## In₂ZnNiRh₄ [P4/mmm, no. 123], silver atom occupying a zinc lattice site (Ag_Zn), 1 in 4
DFT-r2SCAN results
lattice constant a: 4.382 Å
lattice constant c: 6.191 Å
mean distance from the doped site to its 8 nearest neighbours: 2.756 Å
change in volume per atom: 0.928 %

## CoZr₂H₅ [P4/ncc, no. 130]
DFT-r2SCAN results
mean Bader basin volume (Zr): 13.5 Å³
mean Bader basin volume (Co): 12.9 Å³
mean Bader basin volume (H): 5.4 Å³